Computed values

Formula	Space group	Theory	Result
InGa2Al3As6	R3	PET-MAD-S 1.6+D3(BJ) (machine-learned potential)	unit cell volume (hexagonal axes) 841.8 Å³; number of formula units Z 3
rhombohedral MgLa2Ni9	#160	PBE	unit cell volume (hexagonal axes, Z = 3) 523.4 Å³
rhombohedral UOCl	#166	r²SCAN+rVV10	volume of the unit cell (hexagonal axes, 18 atoms) 375.3 Å³
tetragonal GeBiSbS4	#119	PET-MAD-S 1.6 (machine-learned potential)	conventional cell volume (14 atoms) 337.6 Å³